DFT results

Task: estimate the r2SCAN result for CsCl-type RuSi.
Answer: scattering efficiency of the strongest Raman-active phonon 0 ×10⁻⁹ per cm per sr and Raman scattering efficiency integrated over the whole spectrum 0 ×10⁻⁹ per cm per sr

In the lab, PbS (Fm-3m) shows an electronic permittivity of 17.9 (298 K).
Q: What does r2SCAN+rVV10 and r2SCAN give for galena (PbS)?
A: The scattering efficiency of the strongest Raman-active phonon is 0 ×10⁻⁹ per cm per sr, the Raman scattering efficiency integrated over the whole spectrum is 0 ×10⁻⁹ per cm per sr and the Tr(ε_∞)/3 is 14.36.

Q: What does r2SCAN give for HfRh3B (Pm-3m)?
A: The scattering efficiency of the strongest Raman-active phonon is 0 ×10⁻⁹ per cm per sr and the Raman scattering efficiency integrated over the whole spectrum is 0 ×10⁻⁹ per cm per sr.